Calculated properties

- C12H12Cl4N2Pt (P-1): r²SCAN+rVV10 effective mass mn* for electrons 3° away from the a axis 0.85 m₀, effective electron mass along a direction 16° from [010] 15 m₀, me* (11° from c*) 36 m₀
- TlSc2PuO8 (Cmmm): DFT (r2SCAN) me*[001] 6.7 m₀, me*[100] 39 m₀, electron mass parallel to the b-axis 40 m₀
- Cl5HRb6 (C2/m): r²SCAN+rVV10 electron effective mass along an axis tilted 5 degrees from [10−1] 1.0 m₀, electron effective mass along an axis tilted 5 degrees from [101] 1.0 m₀, electron mass parallel to the b-axis 1.1 m₀
- Li2S2Zn (P3m1): DFT (r2SCAN) effective mass of electrons in the (001) plane 0.22 m₀, me*[001] 0.35 m₀
- Ba8FeNb6O24 (C2/m): r²SCAN+U electron mass parallel to the b-axis 0.90 m₀, me*[100] 2.6 m₀
- Ag9AlS6 (P1): DFT (r2SCAN) me* (6° from c*) 0.13 m₀, electron effective mass at 26° from the normal to the bc plane 0.16 m₀, effective electron mass along a direction 2° from [010] 0.18 m₀
- ErNa2Se4Y (P2/m): r²SCAN+rVV10 me* (5° from c*) 0.71 m₀, effective electron mass m*e (⊥ to that direction) 0.47 m₀
- La6BO6N3 (Cmcm): DFT (r2SCAN) me*[100] 0.50 m₀, me*[001] 0.55 m₀, electron mass parallel to the b-axis 3.8 m₀
- BiO4Sb (Cmcm): DFT (r2SCAN) me*[001] 0.43 m₀, electron mass parallel to the b-axis 0.93 m₀, me*[100] 1.9 m₀
- C22H28N2NiO10 (P-1): r²SCAN+rVV10 me* at 6° from c 2.2 m₀, effective electron mass at 19° to the b* axis 7.4 m₀, effective mass mn* for electrons 24° away from the a axis 28 m₀
- AlBa2BiS5 (Pnma): r²SCAN+rVV10 electron mass parallel to the b-axis 0.52 m₀, me*[001] 1.2 m₀, me*[100] 1.9 m₀
- Sr2Fe(PO4)3 (C2/c): r²SCAN+U me* (13° from c*) 16 m₀, electron mass parallel to the b-axis 22 m₀
- AlAs3Ba3 (Cmce): r²SCAN+rVV10 me*[001] 0.47 m₀, me*[100] 0.94 m₀, electron mass parallel to the b-axis 0.99 m₀
- C5H10ClN3 (P21/c): r²SCAN+rVV10 effective mass mn* for electrons 2° away from the a axis 1.6 m₀, electron mass parallel to the b-axis 3.2 m₀, me* (2° from c*) 13 m₀
- Nd2MgSnO6 (P21/c): DFT (r2SCAN) electron mass parallel to the b-axis 0.46 m₀, effective mass mn* for electrons 6° away from the a axis 0.51 m₀, me* (6° from c*) 0.56 m₀
- BiOF (Pnma): DFT (r2SCAN) electron mass parallel to the b-axis 0.41 m₀, me*[001] 0.65 m₀, me*[100] 2.7 m₀
- Cl6In2Ta (I4/mmm): r²SCAN+rVV10 effective mass of electrons in the (001) plane 2.0 m₀, me*[001] 1.5 m₀
- F4GaNa (Pbcn): DFT (r2SCAN) electron mass parallel to the b-axis 0.54 m₀, me*[100] 0.60 m₀, me*[001] 0.63 m₀
- β-BiF3: DFT (r2SCAN) me*[001] 2.0 m₀, me*[100] 3.1 m₀, electron mass parallel to the b-axis 5.5 m₀
- Ca2N2Zn (C2/m): DFT (r2SCAN) electron effective mass at 11° from the normal to the bc plane 0.23 m₀, me* at 11° from c 0.29 m₀, electron mass parallel to the b-axis 0.50 m₀
- Fe2La2LiO12Po2 (P3): r²SCAN+U effective mass of electrons in the (001) plane 1.1 m₀
- C4CsF9O3S (P21): r²SCAN+rVV10 electron mass parallel to the b-axis 2.6 m₀, effective mass mn* for electrons 13° away from the a axis 3.1 m₀, me* (13° from c*) 7.0 m₀
- IO4Rb3 (Imm2): DFT (r2SCAN) me*[001] 0.86 m₀, me*[100] 0.90 m₀, electron mass parallel to the b-axis 15 m₀
- F4Fr2Mg (I4/mmm): DFT (r2SCAN) effective mass of electrons in the (001) plane 0.39 m₀, me*[001] 0.37 m₀